Calculated properties

Task: estimate the r²SCAN result for CsCl-type MgRh (#221).
Answer: electrical resistivity at 300 K 4.4 μΩ-cm

Task: estimate the r2SCAN+U result for rhombohedral Pb$_{2}$CrOsO$_{6}$ (#148).
Answer: largest atomic magnetic moment 2.33 μ_B, net magnetization 0.00 T and min(E$_{non}$-FM) − E$_{FM}$ -186 meV per magnetic atom

Q: What does r2SCAN+rVV10 shifted to the HSE06 gap give for triclinic InSe$_{3}$ (#1)?
A: The calculated onset–gap separation (E$_{onset}$ − E$_{gap}$) is 0.11 eV, the lowest photon energy with direct absorption coefficient α$_{dir}$ ≥ 10 μm⁻¹ is 2.38 eV, the optical absorption coefficient for vertical transitions at a wavelength of 589 nm is 4.2 per μm and the ideal solar cell efficiency η (thickness L = 0.5 μm, direct absorption) is 24.0 %.

Task: estimate the r²SCAN result for orthorhombic Y$_{3}$Ni (#62).
Answer: largest atomic magnetic moment 0.08 μ_B, net magnetization 0.08 T, absolute spin polarisation at the Fermi level 3 % and min(E$_{non}$-FM) − E$_{FM}$ 7 meV per magnetic atom

Task: estimate the r²SCAN result for orthorhombic V$_{4}$C$_{2}$As (#62).
Answer: magnetic moment per atom 0.00 μB per atom

Task: estimate the r2SCAN+rVV10 result for triclinic C$_{32}$H$_{40}$N$_{2}$S$_{2}$ (#2).
Answer: electron DOS effective mass 3.0 m0, conduction-band effective DOS at 300 K 1.3e+20 per cm³, ΔE to next CB 0.79 eV, effective mass (holes) 1.8 m0, valence band DOS mass 5.2 m0 and N$_{V}$ (300 K) 3e+20 per cm³

Q: What does r²SCAN give for monoclinic ThSn$_{2}$O$_{6}$ (#12)?
A: The shortest Sn–O distance is 2.01 Å and the shortest Th–O distance is 2.35 Å.

Task: estimate the r2SCAN with spin–orbit coupling result for electrons in monoclinic Ba$_{2}$ZnO$_{3}$ (#15).
Answer: thermoelectric power (TEP) at 900 K with doping of 1e+18 per cubic centimetre -526 uV/K, thermoelectric power (TEP) at 900 K with doping of 1e+19 per cubic centimetre -330 uV/K and thermoelectric power (TEP) at 900 K with doping of 1e+20 per cubic centimetre -150 uV/K